Simulation summary

According to r2SCANh, Ba$_{2}$HgMoO$_{6}$ (No. 87) has a volume of the conventional unit cell of 297.0 Å³, a number of atoms in the cell of 20 and a volume per atom of 14.85 Å³.
According to WC, LaTi2BiO6 (R32) has a volume of the conventional unit cell (hexagonal axes) of 361.3 Å³ and a number of formula units Z of 3.
According to HSE06, CaPd$_{2}$Zn$_{2}$ (No. 69) has a volume of the conventional unit cell of 382.8 Å³ and a number of formula units Z of 4.
At the HSE06 level, cadmium diphosphide (No. 33) shows a volume of the conventional unit cell of 281.1 Å³, a number of atoms in the cell of 12 and a volume per atom of 23.43 Å³.